When CaMgAl2Si2N6 [P21, #4] is calculated with r²SCAN, the density is 3.21 g cm⁻³, the energy relative to the most stable decomposition products is 25 meV/atom and the atomization energy per atom is 5.55 eV/atom.